Computed values

| compound | symmetry | functional | onset of direct absorption at 1 per μm [eV] | calculated onset above band gap [eV] | onset of direct absorption at 10 per μm [eV] | direct absorption at 589 nm [per μm] | efficiency of an ideal solar cell 0.5 μm thick by direct absorption [%] |
|---|---|---|---|---|---|---|---|
| orthorhombic H2ITl | No. 59 | r2SCAN shifted to the HSE06 gap with spin–orbit coupling | 3.07 | 0.02 | 3.18 | 0.00 | 3.7 |
| K3HgNi2F9 | P-3m1 | r2SCAN+U shifted to the HSE06 gap | 4.76 | 0.24 | 5.30 | 0.00 | 0.0 |